{"formula": "ZnTe", "sg": "F-43m", "case": "zirconium-for-zinc substitution (Zr(Zn))", "xc": "DD-RSH-CAM", "FWHM at 300 K of the luminescence from hole capture by a centre of charge 0 [eV]": 0.23}
{"formula": "Bi6SeO12", "sg": "R-3", "case": "nitrogen-for-oxygen substitution (N(O)), 18f (0.04, 0.16, 0.89)", "xc": "r²SCAN with HSE06 band edges", "FWHM at 300 K of the luminescence from hole capture by a centre of charge -1 [eV]": 0.60}
{"formula": "Sr2CaWO6", "sg": "P21/c", "case": "La on Ca's site", "xc": "r²SCAN with HSE06 band edges", "remark": "further charges may be stable", "FWHM at 300 K of the luminescence from hole capture by a centre of charge 0 [eV]": 0.64}
{"formula": "BeZnSi2P4", "sg": "I-4", "case": "Be vacancy", "xc": "r²SCAN with HSE06 band edges", "remark": "further charges may be stable", "300 K emission peak width (FWHM) for capture of a CBM electron by the +2 charge state [eV]": 0.26}